CdZn3Te4 [P-43m], Te migration by the interstitial mechanism, path: the easiest that leads in all three directions | r2SCAN+rVV10 on a learned potential's paths | energy barrier for 3D migration 0.34 eV